Simulation summary

When ZnMnP2O7 (space group P2_1/c) is calculated with r²SCAN+U, the heat capacity at constant volume (50 K) is 28 J/(mol K), the heat capacity at constant volume (100 K) is 77 J/(mol K), the heat capacity at constant volume (200 K) is 143 J/(mol K), the heat capacity at constant volume (298 K) is 182 J/(mol K), the heat capacity at constant volume (600 K) is 238 J/(mol K) and the heat capacity at constant volume (1000 K) is 260 J/(mol K).

When pseudowollastonite-type barium metagermanate (BaGeO3) is calculated with r2SCAN meta-GGA, the heat capacity at constant volume (50 K) is 25.0 J/(mol K), the heat capacity at constant volume (100 K) is 53.0 J/(mol K), the heat capacity at constant volume (200 K) is 82.5 J/(mol K), the heat capacity at constant volume (298 K) is 97.5 J/(mol K), the heat capacity at constant volume (600 K) is 115.5 J/(mol K) and the heat capacity at constant volume (1000 K) is 121.0 J/(mol K).

When Y3NbO7 (space group C2221) is calculated with r2SCAN meta-GGA, the heat capacity at constant volume (50 K) is 32 J/(mol K), the heat capacity at constant volume (100 K) is 91 J/(mol K), the heat capacity at constant volume (200 K) is 175 J/(mol K), the heat capacity at constant volume (298 K) is 217 J/(mol K), the heat capacity at constant volume (600 K) is 256 J/(mol K) and the heat capacity at constant volume (1000 K) is 267 J/(mol K).

When Sb2(PO4)3 (space group R-3) is calculated with r2SCAN meta-GGA, the heat capacity at constant volume (50 K) is 48 J/(mol K), the heat capacity at constant volume (100 K) is 116 J/(mol K), the heat capacity at constant volume (200 K) is 214 J/(mol K), the heat capacity at constant volume (298 K) is 277 J/(mol K), the heat capacity at constant volume (600 K) is 366 J/(mol K) and the heat capacity at constant volume (1000 K) is 400 J/(mol K).

We ran r²SCAN+U on Sr4MnF10 (space group I4/m) and found that its heat capacity at constant volume (50 K) is 68 J/(mol K), its heat capacity at constant volume (100 K) is 186 J/(mol K), its heat capacity at constant volume (200 K) is 302 J/(mol K), its heat capacity at constant volume (298 K) is 338 J/(mol K), its heat capacity at constant volume (600 K) is 364 J/(mol K) and its heat capacity at constant volume (1000 K) is 370 J/(mol K).

When hcp hafnium metal (Hf) is calculated with r2SCAN meta-GGA, the heat capacity at constant volume (50 K) is 12.3 J/(mol K), the heat capacity at constant volume (100 K) is 20.4 J/(mol K), the heat capacity at constant volume (200 K) is 23.7 J/(mol K), the heat capacity at constant volume (298 K) is 24.4 J/(mol K), the heat capacity at constant volume (600 K) is 24.8 J/(mol K) and the heat capacity at constant volume (1000 K) is 24.9 J/(mol K). Measurements on it find a heat capacity of 25.7 J/(mol K) (hcp, 298 K, commercially pure, 0.2-3% Zr).

We ran r2SCAN meta-GGA on MgMoN2 (space group P63/mmc) and found that its heat capacity at constant volume (50 K) is 2.0 J/(mol K), its heat capacity at constant volume (100 K) is 14.8 J/(mol K), its heat capacity at constant volume (200 K) is 46.4 J/(mol K), its heat capacity at constant volume (298 K) is 67.2 J/(mol K), its heat capacity at constant volume (600 K) is 89.6 J/(mol K) and its heat capacity at constant volume (1000 K) is 96.0 J/(mol K).

When MnGaTeO6 (space group C2/c) is calculated with r²SCAN+U, the heat capacity at constant volume (50 K) is 16.2 J/(mol K), the heat capacity at constant volume (100 K) is 54.0 J/(mol K), the heat capacity at constant volume (200 K) is 122.4 J/(mol K), the heat capacity at constant volume (298 K) is 162.9 J/(mol K), the heat capacity at constant volume (600 K) is 205.2 J/(mol K) and the heat capacity at constant volume (1000 K) is 216.9 J/(mol K).

We ran r²SCAN+rVV10 on Ba2Hf3S8 (space group C2/m) and found that its heat capacity at constant volume (50 K) is 96 J/(mol K), its heat capacity at constant volume (100 K) is 188 J/(mol K), its heat capacity at constant volume (200 K) is 273 J/(mol K), its heat capacity at constant volume (298 K) is 299 J/(mol K), its heat capacity at constant volume (600 K) is 317 J/(mol K) and its heat capacity at constant volume (1000 K) is 322 J/(mol K).

When NiSiF6 (space group R-3) is calculated with r²SCAN+U, the heat capacity at constant volume (50 K) is 18.4 J/(mol K), the heat capacity at constant volume (100 K) is 56.8 J/(mol K), the heat capacity at constant volume (200 K) is 115.2 J/(mol K), the heat capacity at constant volume (298 K) is 148.0 J/(mol K), the heat capacity at constant volume (600 K) is 183.2 J/(mol K) and the heat capacity at constant volume (1000 K) is 193.6 J/(mol K).

We ran r²SCAN+rVV10 on ZnInAlTeSe3 (space group P1) and found that its heat capacity at constant volume (50 K) is 63.7 J/(mol K), its heat capacity at constant volume (100 K) is 115.5 J/(mol K), its heat capacity at constant volume (200 K) is 152.6 J/(mol K), its heat capacity at constant volume (298 K) is 163.8 J/(mol K), its heat capacity at constant volume (600 K) is 171.5 J/(mol K) and its heat capacity at constant volume (1000 K) is 173.6 J/(mol K).

We ran r2SCAN meta-GGA on TlIO4 (thallium(I) periodate) (space group I4_1/a) and found that its heat capacity at constant volume (50 K) is 51.6 J/(mol K), its heat capacity at constant volume (100 K) is 78.6 J/(mol K), its heat capacity at constant volume (200 K) is 105.6 J/(mol K), its heat capacity at constant volume (298 K) is 120.0 J/(mol K), its heat capacity at constant volume (600 K) is 139.2 J/(mol K) and its heat capacity at constant volume (1000 K) is 145.2 J/(mol K).

When skutterudite rhodium triphosphide (RhP3) is calculated with r2SCAN meta-GGA, the heat capacity at constant volume (50 K) is 6.4 J/(mol K), the heat capacity at constant volume (100 K) is 28.8 J/(mol K), the heat capacity at constant volume (200 K) is 66.0 J/(mol K), the heat capacity at constant volume (298 K) is 81.6 J/(mol K), the heat capacity at constant volume (600 K) is 94.8 J/(mol K) and the heat capacity at constant volume (1000 K) is 98.0 J/(mol K).

When Sr2CaP2 (space group Cmc21) is calculated with r²SCAN+rVV10, the heat capacity at constant volume (50 K) is 39.5 J/(mol K), the heat capacity at constant volume (100 K) is 80.5 J/(mol K), the heat capacity at constant volume (200 K) is 109.5 J/(mol K), the heat capacity at constant volume (298 K) is 117.5 J/(mol K), the heat capacity at constant volume (600 K) is 123.0 J/(mol K) and the heat capacity at constant volume (1000 K) is 124.0 J/(mol K).

We ran r²SCAN+U on MnP2O6 (manganese(II) metaphosphate) (space group C2/c) and found that its heat capacity at constant volume (50 K) is 24.3 J/(mol K), its heat capacity at constant volume (100 K) is 61.2 J/(mol K), its heat capacity at constant volume (200 K) is 112.5 J/(mol K), its heat capacity at constant volume (298 K) is 144.0 J/(mol K), its heat capacity at constant volume (600 K) is 190.8 J/(mol K) and its heat capacity at constant volume (1000 K) is 210.6 J/(mol K).

We ran r2SCAN meta-GGA on Be2PN3 (space group Cmc2_1) and found that its heat capacity at constant volume (50 K) is 0.6 J/(mol K), its heat capacity at constant volume (100 K) is 8.4 J/(mol K), its heat capacity at constant volume (200 K) is 40.8 J/(mol K), its heat capacity at constant volume (298 K) is 72.6 J/(mol K), its heat capacity at constant volume (600 K) is 120.6 J/(mol K) and its heat capacity at constant volume (1000 K) is 138.0 J/(mol K).